Calculated properties

Cu4ZnCdSn2S8 (space group C2) | DFT-LDA (remark: doubtful: it includes the strain energy of another functional's geometry) | energy of mixing from Cu2ZnSnS4 and Cu2CdSnS4 in the I-4 structure: 4.120 meV/atom